DFT results

Within HSE06, Mo on As's site in Na3Cd2AsO6 (space group C2/m) (remark: further charges may be stable) is found to have an E(+1/0) - E<sub>VBM</sub> of 1.96 eV and an E<sub>CBM</sub> - E(+1/0) of 1.01 eV.
The H interstitial in monoclinic CaMgSi<sub>2</sub>O<sub>6</sub> (space group C2/c) was studied in r2SCAN with HSE06 band edges, where its E(+1/−1) - E<sub>VBM</sub> equals 3.94 eV and its E<sub>CBM</sub> - E(+1/−1) equals 2.56 eV.
Within r2SCAN+rVV10 with HSE06 band edges, Te vacancy in Ag2SiTe3 (space group Cc) (site 4a at 0.39 0.42 0.11) is found to have an E(0/−1) - E<sub>VBM</sub> of 0.95 eV and an E<sub>CBM</sub> - E(0/−1) of 0.16 eV.
Zn-site Al in rhombohedral magnesium zinc selenide MgZnSe<sub>2</sub> (space group R3m) was studied in r2SCAN+rVV10 with HSE06 band edges, where its E(+1/0) - E<sub>VBM</sub> equals 2.73 eV and its E<sub>CBM</sub> - E(+1/0) equals 0.04 eV.
A pair made of P-site O and Ga-site Si in zincblende GaP (space group F-43m) was studied in HSE06 (remark: O_P–Si_Ga(-2) has rearranged away from the named sites), where its E(0/−2) - E<sub>VBM</sub> equals 1.95 eV and its E<sub>CBM</sub> - E(0/−2) equals 0.29 eV.
Within HSE06, a N self-interstitial in monoclinic yttrium tungsten nitride YWN<sub>3</sub> (space group C2/c) (remark: further charges may be stable) is found to have an E(+3/+1) - E<sub>VBM</sub> of 0.99 eV, an E<sub>CBM</sub> - E(+3/+1) of 2.39 eV, an E(+1/0) - E<sub>VBM</sub> of 1.59 eV, an E<sub>CBM</sub> - E(+1/0) of 1.79 eV, an E(0/−1) - E<sub>VBM</sub> of 1.84 eV and an E<sub>CBM</sub> - E(0/−1) of 1.54 eV.
O-site P in non-crystalline Si<sub>0.4</sub>N<sub>0.4</sub>O<sub>0.2</sub> (mean over sites) was studied in r²SCAN (remark: the same calculation in HSE06 failed its lab check in oxides; a learned potential made the glass), where its E(+1/0) - E<sub>VBM</sub> equals 0.92 eV, its E(0/−1) - E<sub>VBM</sub> equals 1.50 eV and its E(+1/−1) - E<sub>VBM</sub> equals 1.21 eV.
Sr vacancy in Sr2ScGaS5 (space group Cmc21) (site 4a at 0 0.12 0) was studied in DD-RSH-CAM, where its E(+2/0) - E<sub>VBM</sub> equals 1.08 eV, its E<sub>CBM</sub> - E(+2/0) equals 2.48 eV, its E(0/−2) - E<sub>VBM</sub> equals 1.42 eV and its E<sub>CBM</sub> - E(0/−2) equals 2.14 eV.